K3Ag3As2 (potassium silver arsenide) in R-3m, no. 166, arsenic-site germanium by r²SCAN+rVV10 with HSE06 band edges → number of singly occupied orbitals in the +1 charge state 2, number of singly occupied orbitals in the 0 charge state 1, number of singly occupied orbitals in the -1 charge state 0.00